First-principles data

Task: estimate the PBEsol+DMFT result for the Sc-Co-Sn compound ScCo2Sn (Fm-3m, cubic).
Answer: γel 33.880 mJ/(mol K²)

Task: estimate the PBEsol+DMFT result for MnB4 (manganese tetraboride) (Pnnm, orthorhombic).
Answer: γel 9.065 mJ/(mol K²)